* AuPdCa2N (space group No. 123): DFT (r2SCAN) DOS at the Fermi level (SOC included) 0.37 per eV per atom
* Th2CeN4 (space group No. 55): DFT (r2SCAN) mh* (∥ c) 1.2 m0, hole effective mass along the a axis 1.6 m0, effective mass of holes in the b direction 2.4 m0